First-principles data

LiCaIrH6 (space group F-43m); r2SCAN; unit-cell volume: 343.3 Å³; number of formula units Z: 4
Rb3MoO3F3 (space group R3); MACE-MPA-0 (machine-learned potential); unit cell volume (hexagonal axes, Z = 3): 615.4 Å³; volume per atom: 20.51 Å³
InAl2As3 (space group P3m1); r2SCAN; unit-cell volume: 147.8 Å³; number of formula units Z: 1
SnP2S6 (space group R3); HSE06+D3; unit-cell volume (hexagonal axes): 580.2 Å³; number of atoms in the cell: 27
BaMoF6 (space group P-1); r2SCAN; unit-cell volume (Z = 1): 116.2 Å³
URhB4 (space group Pbam); r2SCAN; unit cell volume (24 atoms): 247.4 Å³
HfPdCu (space group I4mm); optPBE-vdW; unit cell volume (6 atoms): 98.26 Å³
Zr2NbTe2 (space group I4/mmm); vdW-DF2; conventional cell volume: 275.5 Å³; number of formula units Z: 2
ZnIn2SnP4 (space group I-42m); r2SCAN; cell volume V (Z = 2): 386.7 Å³
In2Se (space group Cmcm); HSE06; conventional cell volume: 326.2 Å³; number of atoms in the cell: 12
Ag; EAM (force field); volume of the unit cell (4 atoms): 68.41 Å³
TiNbS4 (space group Cmmm); MACE-MPA-0 (machine-learned potential); volume of the unit cell (12 atoms): 241.1 Å³
ZrCoGa (space group P-62m); r2SCAN; volume of the unit cell (9 atoms): 139.3 Å³; volume per atom: 15.48 Å³
Al2Se5 (space group I4/m); r2SCAN+rVV10; unit cell volume (Z = 2): 340.5 Å³
Cd3ZnSeSTe2 (space group Cm); PBE+D4; conventional cell volume (16 atoms): 466.9 Å³; volume per atom: 29.18 Å³
WS3 (space group P4/nmm); HSE06 (remark: doubtful: it relaxed to a cell whose proportions differ from the given one's by over 8%); cell volume V (8 atoms): 259.7 Å³